Calculated properties

AlNi<sub>2</sub>Zr<sub>5</sub> (No. 139); DFT (r2SCAN); ρλ along the worst axis 40.0 ×10⁻¹⁶ Ω m²
GaIn<sub>2</sub>Ag<sub>4</sub> (No. 156); DFT (r2SCAN); ρλ along the worst axis 13.4 ×10⁻¹⁶ Ω m²
Ga<sub>4</sub>Pt<sub>4</sub>La<sub>3</sub> (No. 71); DFT (r2SCAN); ρλ along the worst axis 25.1 ×10⁻¹⁶ Ω m²
AlGaAu (No. 131); DFT (r2SCAN); ρλ along the worst axis 11.3 ×10⁻¹⁶ Ω m²
FeZr<sub>4</sub> (No. 87); DFT (r2SCAN); ρλ along the worst axis 16.0 ×10⁻¹⁶ Ω m²
Ga<sub>3</sub>Rh<sub>8</sub>Mn<sub>4</sub>Ge (No. 166); DFT (r2SCAN); ρλ along the worst axis 21.3 ×10⁻¹⁶ Ω m²; spin polarization P of the electric current 32 %
Ti4Nb3 (I4/mmm); DFT (r2SCAN); ρλ along the worst axis 36.3 ×10⁻¹⁶ Ω m²
vanadium diantimonide (No. 140); DFT (r2SCAN); ρλ along the worst axis 39.8 ×10⁻¹⁶ Ω m²
Zn<sub>2</sub>Sr<sub>2</sub>BaGe<sub>2</sub> (No. 166); r²SCAN+rVV10; ρλ along the worst axis 81.6 ×10⁻¹⁶ Ω m²; spin polarization P of the electric current -2 %
Pd<sub>4</sub>HfScSi<sub>2</sub> (No. 38); DFT (r2SCAN); ρλ along the worst axis 50.9 ×10⁻¹⁶ Ω m²
Al<sub>9</sub>Pd<sub>2</sub>Y<sub>3</sub> (No. 71); DFT (r2SCAN); ρλ along the worst axis 43.6 ×10⁻¹⁶ Ω m²
Al<sub>16</sub>Co<sub>3</sub>Hf<sub>4</sub> (No. 123); DFT (r2SCAN); ρλ along the worst axis 44.8 ×10⁻¹⁶ Ω m²
Ti6IrSn2 (P-62m); DFT (r2SCAN); ρλ along the worst axis 87.6 ×10⁻¹⁶ Ω m²
CoSrSb<sub>2</sub> (No. 11); r²SCAN+rVV10; ρλ along the worst axis 136 ×10⁻¹⁶ Ω m²
In<sub>3</sub>AgLa<sub>3</sub>Ge<sub>2</sub> (No. 189); DFT (r2SCAN); ρλ along the worst axis 30.8 ×10⁻¹⁶ Ω m²
SrZn11Ga (C2/m); DFT (r2SCAN); ρλ along the worst axis 20.3 ×10⁻¹⁶ Ω m²